| Crystal | Space group | Functional | Result |
|---|---|---|---|
| CsTbHgSe3 | Cmcm | r2SCAN+rVV10 | unit cell volume 741.6 Å³; number of formula units Z 4; volume per atom 30.90 Å³ |
| Al4N2PAs | Imm2 | DFT-LDA | unit cell volume 303.3 Å³; number of formula units Z 2; volume per atom 18.96 Å³ |
| cubic Laves phase LuCo2 | - | CHGNet 0.3.0 (machine-learned potential) | unit cell volume 348.3 Å³; number of atoms in the cell 24 |
| BeHgS2 | P-4m2 | GGA-PBEsol | unit cell volume (Z = 1) 76.48 Å³ |
| SrScO2 | C2/c | r²SCAN | unit cell volume (Z = 24) 1783 Å³ |
| GeSiO4 | P321 | SevenNet-l3i5 (machine-learned potential) | unit cell volume 206.7 Å³; number of formula units Z 2; volume per atom 17.23 Å³ |
| W3ReSiAs5 | Cm | r²SCAN | unit cell volume (Z = 2) 338.6 Å³; volume per atom 16.93 Å³ |
| CoAl7 | P2/m | SCAN | unit cell volume (Z = 1) 117.6 Å³ |
| Al2S3 | Cmc21 | r2SCAN+D3(BJ) | unit cell volume (Z = 4) 388.8 Å³ |
| Be3GeS5 | C2221 | r²SCAN | unit cell volume 604.8 Å³; number of formula units Z 4 |
| SnSi7C4Ge4 | P3m1 | GGA-PBEsol | unit cell volume (16 atoms) 244.1 Å³ |
| Ni2CuSn | Fm-3m | SevenNet-0 (machine-learned potential) | unit cell volume 212.3 Å³; number of atoms in the cell 16; volume per atom 13.27 Å³ |
| Cd3Mg2STe4 | Cm | r²SCAN | unit cell volume 646.6 Å³; number of atoms in the cell 20 |
| KNa4CrO4 | Pmn21 | PBE+U | unit cell volume (20 atoms) 307.8 Å³ |
| Sr3CaHg2Ge2 | P-4m2 | GGA-PBEsol | unit cell volume 220.6 Å³; number of atoms in the cell 8 |
| Nb7Mn6B2C6 | P6/m | GGA-PBE | unit cell volume (Z = 1) 241.7 Å³; volume per atom 11.51 Å³ |